DFT results

| formula | space group | method | HSE06 rms displacement of Te along one axis at 298 K [angstrom] | average vibrational frequency of Te (HSE06) [cm-1] |
|---|---|---|---|---|
| CuInTeS | I2_12_12_1 | harmonic phonons in HSE06 (as a correction to r2SCAN's) | 0.1049 | 117 |